DFT results

According to r2SCAN+D3(BJ), C₇H₈N₄Te in P2₁ (remark: doubtful: the cell isn't fully relaxed) has a cell volume V (40 atoms) of 439.1 Å³.

At the optB86b-vdW level, RuNbSb half-Heusler shows a volume of the conventional unit cell of 233.5 Å³, a number of atoms in the cell of 12 and a volume per atom of 19.46 Å³.

At the PET-MAD-S 1.6 (machine-learned potential) level, Cd5SeTe4 in I-4 shows a unit cell volume of 677.6 Å³ and a number of formula units Z of 2.

At the r2SCAN+rVV10 level, Cu₂NaRbO₄ in P2₁/m shows a volume of the conventional unit cell of 249.4 Å³ and a number of atoms in the cell of 16.

According to r2SCAN meta-GGA, chalcopyrite zinc germanium arsenide has a unit cell volume (Z = 4) of 360.5 Å³.

According to r2SCAN meta-GGA, Sn₃Bi₂Sb₆ in R3m has a unit cell volume (hexagonal axes) of 1023 Å³, a number of formula units Z of 3 and a volume per atom of 31.00 Å³.

At the HSE06 hybrid DFT level, Mo₅Zr in Cmmm shows a volume of the unit cell (12 atoms) of 194.5 Å³.

At the r2SCAN meta-GGA level, Sb₆O₁₃ in P2₁/m shows a cell volume of 548.3 Å³, a number of atoms in the cell of 38 and a volume per atom of 14.43 Å³.

According to r2SCAN meta-GGA, AlTi₈C₄ in P6₃/mmc has a volume of the unit cell of 348.4 Å³ and a number of formula units Z of 2.

According to LAK, HfPd2P2 in P-3m1 has a unit-cell volume (Z = 1) of 84.86 Å³ and a volume per atom of 16.97 Å³.

At the r2SCAN+U level, CuFeV2O7 in C2 shows a volume of the conventional unit cell of 264.7 Å³, a number of atoms in the cell of 22 and a volume per atom of 12.03 Å³.

At the r2SCAN+rVV10 level, Al₂Te₂IBr in Cm shows a unit cell volume of 427.8 Å³ and a number of atoms in the cell of 12.

At the r2SCAN meta-GGA level, Pd₂ZrLa in P4/mmm shows a unit cell volume of 86.12 Å³ and a number of formula units Z of 1.

At the SevenNet-0 (machine-learned potential) level, InMgGaO₄ in R3m shows a volume of the unit cell (hexagonal axes) of 253.0 Å³ and a number of formula units Z of 3.

According to r2SCAN meta-GGA, Hf2Mn3Ni in R-3m has a unit-cell volume (hexagonal axes, Z = 3) of 278.5 Å³ and a volume per atom of 15.47 Å³.

According to r2SCAN meta-GGA, Ta₃Sm₂NdO₁₂ in P2/c has a unit cell volume of 467.6 Å³ and a number of formula units Z of 2.

According to r2SCAN meta-GGA, LaPb₄Te₅ in I4/mmm has a conventional cell volume (Z = 2) of 704.6 Å³ and a volume per atom of 35.23 Å³.

According to DFT (PBEsol), hcp Mg in P63/mmc (remark: doubtful) has a conventional cell volume (2 atoms) of 44.95 Å³.

At the r2SCAN+rVV10 level, InKCl₂ in Cmcm shows a cell volume V (16 atoms) of 469.1 Å³ and a volume per atom of 29.32 Å³.

According to r2SCAN meta-GGA, Ni₂BiO₄ in Fd3̄m has a unit cell volume (56 atoms) of 668.6 Å³.

According to r2SCAN meta-GGA, SnNi₃Li₃Ge in R3m has a cell volume (hexagonal axes, Z = 3) of 300.2 Å³ and a volume per atom of 12.51 Å³.

According to r2SCAN+rVV10, Ca2SnS4 in Pbam has a volume of the unit cell of 315.8 Å³ and a number of formula units Z of 2.

At the DFT (PBEsol) level, Mo₃Ge in P6₃/mmc shows a unit cell volume of 119.8 Å³, a number of atoms in the cell of 8 and a volume per atom of 14.97 Å³.

According to r2SCAN meta-GGA, Ti₂Pb₃O₇ in Cmc2₁ has a volume of the conventional unit cell (Z = 4) of 669.6 Å³.